Simulation summary

Compound; Symmetry; Method; Remark; Result
orthorhombic BiZnI; Cmcm; SevenNet-l3i5+D3(BJ) (machine-learned potential); doubtful: it relaxed to a cell whose proportions differ from the given one's by over 8%; "conventional cell volume 420.8 Å³; number of atoms in the cell 12; volume per atom 35.07 Å³"
hexagonal MgYGeH; P-6m2; r2SCAN; -; "conventional cell volume 67.64 Å³; number of atoms in the cell 4"
rhombohedral GaPt8Sc2Sb; R3m; PET-OMAD-S (machine-learned potential); -; "conventional cell volume (hexagonal axes) 625.9 Å³; number of formula units Z 3"
monoclinic Y4PAsSb2; P2/m; PBEsol; -; "conventional cell volume 204.7 Å³; number of formula units Z 1; volume per atom 25.58 Å³"
fresnoite-type Na2VO8P2; -; r²SCAN+U; -; "conventional cell volume 332.3 Å³; number of formula units Z 2"
rhombohedral CdCaBr2; R-3m; MS-PBEl; doubtful: it relaxed to a cell whose proportions differ from the given one's by over 8%; conventional cell volume (hexagonal axes, 12 atoms) 608.5 Å³
Zr3C2; P-3m1; rev-vdW-DF2; -; "conventional cell volume 77.36 Å³; number of formula units Z 1"
tetragonal Zn8Hg; I4/mmm; HSE06; -; "conventional cell volume 290.5 Å³; number of atoms in the cell 18"
K4CuO4; P-421c; r2SCAN; -; conventional cell volume (Z = 2) 323.3 Å³
rock-salt HfN; Fm-3m; PBEsol; -; "conventional cell volume 90.93 Å³; number of formula units Z 4; volume per atom 11.37 Å³"
orthorhombic Ni3VP3; Pbam; r²SCAN+rVV10; -; "conventional cell volume 345.2 Å³; number of atoms in the cell 28"
tetragonal Al4CoFe3; P4/mmm; r2SCAN; -; "conventional cell volume (8 atoms) 98.00 Å³; volume per atom 12.25 Å³"
monoclinic Ba4C2N5; C2/m; r²SCAN+rVV10; -; "conventional cell volume 537.7 Å³; number of formula units Z 2"
beta-Mg2Si; -; HSE06; -; conventional cell volume (12 atoms) 254.5 Å³
trigonal TiZrHfTe6; P3m1; LDA; -; "conventional cell volume 237.0 Å³; number of atoms in the cell 9; volume per atom 26.33 Å³"
tetragonal CuKF2; I-42m; r2SCAN; -; conventional cell volume (16 atoms) 257.4 Å³
monoclinic V3ZnCu2O8; C2/m; PBE+U; -; "conventional cell volume 307.7 Å³; number of formula units Z 2; volume per atom 10.99 Å³"
cubic AgI; F-43m; PBE; -; "conventional cell volume (Z = 4) 293.2 Å³; volume per atom 36.64 Å³"
cubic BiRb3; Fm-3m; PBEsol; -; "conventional cell volume 707.8 Å³; number of atoms in the cell 16"
orthorhombic WTaSi4; Cmmm; PET-MAD-S 1.6 (machine-learned potential); -; "conventional cell volume (Z = 2) 165.6 Å³; volume per atom 13.80 Å³"
orthorhombic HgAgCuSiSe2Te2; Aem2; MACE-MPA-0+D3(BJ) (machine-learned potential); -; "conventional cell volume (32 atoms) 847.3 Å³; volume per atom 26.48 Å³"
rhombohedral NdKTe2; R-3m; PBEsol; -; conventional cell volume (hexagonal axes, Z = 3) 433.8 Å³
monoclinic C18H10Te2; P21/c; r²SCAN+D3(BJ); -; conventional cell volume (60 atoms) 687.6 Å³
monoclinic Bi4TeS5; P21/m; r²SCAN+rVV10; -; "conventional cell volume 549.2 Å³; number of formula units Z 2; volume per atom 27.46 Å³"